Ba1 Ga1 Ir1 (P63/mmc); r²SCAN; ρλ along the worst axis: 29.1 ×10⁻¹⁶ Ω m²
rock-salt LaSe (Fm-3m); r²SCAN; resistivity temperature coefficient α at room temperature: 0.35 % per K; volume resistivity at 77 K: 4.7 μΩ·cm; 8 nm wire resistivity at room temperature along the best of three axes: 36 μΩ·cm; 300 K current-weighted mean free path of conduction electrons: 5.5 nm; Drude momentum relaxation time at room temperature: 7.1 fs; κ_e (Wiedemann–Franz, 300 K): 32 W/m-K
La1 Si3 Ta1 (P63/mmc); r²SCAN; stiffness coefficient c11: 246 GPa; stiffness coefficient c12: 83.4 GPa; stiffness coefficient c13: 64.1 GPa; stiffness coefficient c33: 222 GPa; stiffness coefficient c44: 82.8 GPa
InP/amorphous Sr0.8Si0.2O1.2 interface; r2SCAN with hybrid band edges (remark: a learned potential made the glass; this method failed its lab check); ΔE_c (insulator minus the semiconductor): 2.122 eV; ΔE_v (barrier for holes from the semiconductor into the insulator): 1.636 eV
As2 Br2 Rb5 (Cmce); r2SCAN+rVV10; m_e*: 2.00 m_e
AgSeS2O8 (C2/m), (10-1) surface, ending in O over 2 O, from the bulk band edges; HSE06; surface EA: 6.3 eV
Cu1 Ga1 Ta4 (I422); PBEsol; mean atomic volume: 16 Å^3/atom
cubic calcium ferrate(IV); LDA; total magnetic moment per atom: 0.7 μB/atom
C2 Nb4 P1 Sn1 (P-6m2); r²SCAN; EFG V_zz (Sn): -26.6 ×10²¹ V/m²; Sn quadrupolar asymmetry parameter η_Q: 0.00; EFG V_zz (C): 0.28 ×10²¹ V/m²; C quadrupolar asymmetry parameter η_Q: 0.00; EFG V_zz (P): -1.40 ×10²¹ V/m²; P quadrupolar asymmetry parameter η_Q: 0.00
Ra1 Se2 Sr1 (R-3m); PBEsol; m_e*: 0.40 m_e
Ca1 Fe2 Ge2 (C2/m); r²SCAN; shortest Fe–Ge bond length: 2.44 angstrom; shortest Ca–Ge bond length: 3.07 angstrom
Cl1 Mo1 O4 Sc1 (C2/m); r²SCAN; Sc 3d PDOS per atom integrated over occupied states: 1.1; centroid of the occupied Sc 3d PDOS (E_VBM = 0): -2.48 eV; Mo 4d PDOS per atom integrated over occupied states: 3.4; centroid of the occupied Mo 4d PDOS (E_VBM = 0): -4.02 eV; O 2p PDOS per atom integrated over occupied states: 4.8; centroid of the occupied O 2p PDOS (E_VBM = 0): -2.33 eV
Ba2 Ce1 Np1 S6 (P21/c); r2SCAN+rVV10; local magnetic moment on Ce: 0.05 Bohr magnetons; local magnetic moment on Np: 2.88 Bohr magnetons
Fe3 Ga1 Pt4 (Pmmm); PBEsol+DMFT; largest paramagnetic-state d-shell local moment at long times: 2.601 Bohr magnetons; largest instantaneous d-shell magnetic moment: 2.810 Bohr magnetons
Am3 O7 U1 (Cmcm); r2SCAN+U; mass density: 10.78 g/cc
C28H24CoN6O8 (P-1); r2SCAN+rVV10; shortest H–O bond length: 0.97 angstrom; shortest N–H bond length: 1.01 angstrom; shortest H–C bond length: 1.08 angstrom; shortest N–C bond length: 1.16 angstrom; shortest C–O bond length: 1.25 angstrom; smallest carbon–carbon separation d_min: 1.38 angstrom
O1 Sr2 Te1 (P4/nmm); r²SCAN; mean atomic volume: 27 Å^3/atom
Cu1 Ge1 P1 Se1 (R3m); r²SCAN; redness minus yellowness (a* − b*): 0.5
Au4 P8 Si1 (I41/a); r²SCAN; average net Bader charge per Au atom: -0.12 e; average net Bader charge per Si atom: 2.03 e; average net Bader charge per P atom: -0.19 e
Ba2 In1 Sr1 (I-4); r²SCAN; energy above the hull (EAH): 54 meV/atom; cohesive energy per atom: 2.36 eV/atom; mass density: 4.07 g/cc
Ba2 Bi2 Mg1 (Cmc21); r2SCAN+rVV10; energy separation between the two highest valence bands: 0.05 eV
AuGe3Te4 (Amm2); r2SCAN+rVV10; modulus of elasticity in shear: 22.7 GPa; Young's modulus: 60.4 GPa; lateral contraction ratio ν: 0.33; mass density: 7.66 g/cc; hydrostatic bulk modulus: 58.3 GPa; universal anisotropy: 1.8
ordered Ga0.25Al0.75N (Cm), point defect Fe(Ga); r2SCAN with HSE06 band edges; ZPL energy for hole capture by the -1 charge state: 3.63 eV; relaxation energy E_rel (hole capture, initial charge -1): 0.60 eV; mean phonon energy of the q → q + 1 hole-capture transition with q = -1: 83 meV; lower limit of the Huang-Rhys parameter for hole capture at q = -1: 7.3; ΔE_b (classical, nonradiative hole capture, q = -1): 3.82 eV; PL band maximum ħω_max for radiative capture of a VBM hole in charge state -1: 3.03 eV
Mn4Al11 (P-1); r2SCAN, with independent particles; k_film(365 nm): 3.12; real part of the film's complex refractive index at 365 nm: 3.52